Within PBEsol+SOC, MnFe₂Si₃ [Cmmm, #65] is found to have a net moment of 0.68 μB/atom.

Sc₂CoAg [P4/mmm, #123] (under 3 GPa) was studied in DFT-HSE06, where its net moment equals 0.22 μB/atom.

Within r²SCAN+rVV10, Zn₄InO₅(NO₃) [P2₁, #4] is found to have a density of 5.12 g/cm³, an energy above competing phases of 120 meV/atom and a cohesive energy of 3.90 eV/atom.

Within DFT-HSE06, N on O's site in La2SiO5 [C2/c] (site 8f at 0.2 0.44 0.43) is found to have a transition level above valence band (+1/0) of 1.10 eV, a transition level below conduction band (+1/0) of 4.46 eV, a transition level above valence band (0/-1) of 2.22 eV and a transition level below conduction band (0/-1) of 3.35 eV.

Within DFT-PBEsol, a neutral Ga-on-Al antisite (site 5 of 5) in GaAl5P2As4 [P3m1] (48-atom cell, from the pure elements) is found to have a defect formation energy of 0.34 eV.

Within r²SCAN+SOC, Hf2Pt12AlGa [I4/mmm] is found to have a computed band gap of 0.00 eV.

YCu₂Ga₂(100) surface [P4/nmm, #129] (slab thickness = 8.1 Å) was studied in DFT-r2SCAN, where its mean distance to the nearest neighbour equals 2.531 Å, its distance between the film's outermost nuclei equals 6.505 Å and its shortest distance between two atoms equals 2.342 Å.

Within DFT-PBEsol, a Nb substitutional on Ge (Nb(Ge)) in lithium niobate-type zinc metagermanate (site fraction 1/8) is found to have a substitution energy of -2.10 eV.